Computed values

When Sr substituting for Cs in monoclinic CsOH·3H$_2$O in P2$_1$/c is calculated with hybrid DFT (HSE06), the (+1/0) defect level above the top of the valence band is 6.36 eV and the (+1/0) defect level below the bottom of the conduction band is 0.15 eV.
When the O-Al pair (O$_{i}$–Al$_{Ga}$) in monoclinic Ga$_2$O$_3$ is calculated with hybrid DFT (HSE06), the (+1/0) defect level above the top of the valence band is 1.46 eV, the (+1/0) defect level below the bottom of the conduction band is 2.72 eV, the (0/-2) defect level above the top of the valence band is 3.26 eV and the (0/-2) defect level below the bottom of the conduction band is 0.93 eV.
We ran DD-RSH-CAM on Li substituting for Zn in defect chalcopyrite Ga$_2$ZnS$_4$ and found that its (0/-1) defect level above the top of the valence band is 0.67 eV and its (0/-1) defect level below the bottom of the conduction band is 3.48 eV.
When the O-B pair (O$_{As}$–B$_{Ga}$) in zinc-blende GaAs in F$\bar{4}$3m is calculated with DFT (r2SCAN), the (+1/-1) defect level above the top of the valence band is 0.46 eV.
We ran PBE0 on Zn substituting for Y in cubic Y$_2$O$_3$ in Ia$\bar{3}$ and found that its (0/-1) defect level above the top of the valence band is 1.46 eV.
When P substituting for Hf in monoclinic HfO$_2$ in P2$_1$/c is calculated with hybrid DFT (HSE06), the (+1/-1) defect level above the top of the valence band is 3.11 eV and the (+1/-1) defect level below the bottom of the conduction band is 2.60 eV.
We ran DFT (r2SCAN) on Ta substituting for Hf in ZrHfO$_4$ in Pc (atomically ordered alloy) (remark: some electrons of Ta_Hf(-3) may be the host's own; some electrons of Ta_Hf(-4) may be the host's own) and found that its (-3/-4) defect level above the top of the valence band is 4.63 eV.
When interstitial F in ZnPdF6 in R-3 is calculated with hybrid DFT (HSE06), the (+1/0) defect level above the top of the valence band is 0.31 eV, the (+1/0) defect level below the bottom of the conduction band is 3.56 eV, the (0/-1) defect level above the top of the valence band is 2.98 eV and the (0/-1) defect level below the bottom of the conduction band is 0.89 eV.